Calculated properties

monoclinic MgCu2GeSe3Te (Cm, no. 8)
functional: DFT-HSE06
calculated energy gap: 1.1 eV

tetragonal Ca2ZnY (P4mm, no. 99)
functional: HISS+SOC
calculated energy gap: 0.0 eV